## CrNb₂Ti₂N₅ (R3̄m), ordering with R3̄m symmetry, 43% of pairs unlike
MACE-MPA-0 (machine-learned potential) results
shear modulus (VRH average): 122.2 GPa
E_VRH: 318.9 GPa
C11: 434.1 GPa
C12: 178.5 GPa
C13: 217.1 GPa
C33: 366.4 GPa